Simulation summary

VWCN (space group Pmn21) (on the lattice of NbWCN) was studied in PBEsol+DMFT, where its Sommerfeld constant equals 1.172 mJ/(mol K²). Within PBEsol+DMFT, tetragonal BaV5O8 (space group P4/m) is found to have a Sommerfeld constant of 19.54 mJ/(mol K²). cubic TaCo2 (space group Fd-3m) (-1.5% biaxial strain in the (001) plane) was studied in PBEsol+DMFT, where its Sommerfeld constant equals 16.803 mJ/(mol K²). Ti3Mo3Ge2Si (space group P-62m) (-2% uniaxial strain along [0001]) was studied in PBEsol+DMFT, where its Sommerfeld constant equals 19.188 mJ/(mol K²). WTi (space group P42/mmc) was studied in PBEsol+DMFT, where its Sommerfeld constant equals 5.704 mJ/(mol K²). Within PBEsol+DMFT, rhombohedral YCo2NiGa4 (space group R-3m) is found to have a Sommerfeld constant of 15.096 mJ/(mol K²). Within PBEsol+DMFT, monoclinic Ti6Si2BC (space group C2/m) (+2% biaxial strain in the (001) plane) is found to have a Sommerfeld constant of 18.48 mJ/(mol K²). cubic Ru3Pt (space group Pm-3m) was studied in PBEsol+DMFT, where its Sommerfeld constant equals 12.936 mJ/(mol K²). Within PBEsol+DMFT, orthorhombic TaW3Mo2 (space group Cmm2) is found to have a Sommerfeld constant of 6.696 mJ/(mol K²). tetragonal CoAg2Cu2 (space group I4/mmm) (+1% biaxial strain in the (001) plane) was studied in PBEsol+DMFT, where its Sommerfeld constant equals 70.40 mJ/(mol K²). orthorhombic W2Mo2RuRhCo10 (space group Imm2) was studied in PBEsol+DMFT, where its Sommerfeld constant equals 55.84 mJ/(mol K²). Within PBEsol+DMFT, tetragonal YRuGe3 (space group I4mm) is found to have a Sommerfeld constant of 4.540 mJ/(mol K²).